First-principles data

Formula & Space group & Theory & Remark & Result \\
\hline
LiSmMo2O8 & P2/c & r2SCAN & 4f moments left out & M$_{tot}$ per f.u. 0.00 Bohr magnetons \\
B$_{3}$Fe$_{2}$ & Cmcm & SCAN+rVV10 & other calculations of this phase find no net moment & net magnetic moment 3.90 μB/formula unit \\